Q: What does r2SCAN give for Cs2NaCuF6 in Fm-3m?
A: The K0 is 43 GPa.

Q: What does r2SCAN give for ScSe in P63/mmc?
A: The logarithmic average phonon frequency ω_log in r2SCAN is 15.7 meV, the defect-free London length λL with the r2SCAN functional is 67 nm, the r2SCAN superconducting coherence length in the clean limit is 135 nm, the relative spread of the superconducting gap Δk across the Fermi surface in r2SCAN is 59 % and the λep⟨(ħω)²⟩ with the r²SCAN functional is 193 meV².

Q: What does r2SCAN give for MgCaBaF6 in P-31c?
A: The hydrostatic pressure coefficient of the energy gap is 66.3 meV/GPa, the calculated V(dE_g/dV) is -3.73 eV, the calculated volume deformation potential of the minimum direct band gap is -3.73 eV and the K is 56.2 GPa.

Task: estimate the r2SCAN+rVV10 result for PbLiNaBr4 in Imma.
Answer: calculated minimum direct band gap 3.81 eV and calculated fundamental gap including spin–orbit effects 3.02 eV

Task: estimate the r2SCAN result for Ta2P5 in Pnma.
Answer: ΔHf -0.60 eV/atom

Q: What does PBEsol give for TiIn2RbCl6 in R3 (-1.5% biaxial strain parallel to (0001))?
A: The unit-cell edge length a is 7.385 angstrom, the c-axis lattice parameter is 19.27 angstrom, the D_calc is 3.150 g/cm3, the mean nearest-neighbour (NN) spacing is 2.611 angstrom, the minimum first-shell coordination distance d_min of In is 3.026 angstrom and the maximum first-shell bond length around indium is 3.160 angstrom.

Q: What does r2SCAN give for a (100)-oriented SnSr2 surface in Pnma (Sr-terminated, with Sr and 2 Sn beneath)?
A: The specific surface energy is 0.58 J/m2.

Q: What does r2SCAN give for Ir2CeSi in I41/amd?
A: The resistivity–mean free path product along the worst axis is 122 ×10⁻¹⁶ Ω m².

Q: What does r2SCAN give for the (021) surface of BaLaSi2 in Cmcm (ending in La over Si)?
A: The E_vac − EF is 2.09 eV.

Q: What does HSE06 give for C on N's site next to C on N's site in wurtzite AlN in P63mc?
A: The total magnetisation (charge state 0) is 0 μ_B, the total magnetisation (charge state -1) is 1 μ_B and the total magnetisation (charge state -2) is 0 μ_B.

Task: estimate the r2SCAN result for CuPt-ordered In0.5Ga0.5P in R3m.
Answer: D_calc 4.45 g/cm3, energy above the lowest-energy combination of other phases 42 meV atom⁻¹ and cohesive energy of the solid 3.41 eV/atom

Task: estimate the r2SCAN result for PdCoLa4 in C2/c.
Answer: Curie transition temperature 127 K, mean-field critical temperature 210 K, TCW 210 K and spin-wave bandwidth 262 meV